DFT results

1. strontium ruthenium iron oxide Sr2RuFeO6 (space group #12), uniaxial strain ∥ [100]: -0.5%: HSE06 b 5.539 angstrom, c 5.558 angstrom, ρ 5.931 g/cm³, avg. NN distance r_NN 2.064 angstrom, shortest O–neighbor distance in the first coordination shell 1.933 angstrom, longest O–neighbour distance in the first coordination sphere 2.001 angstrom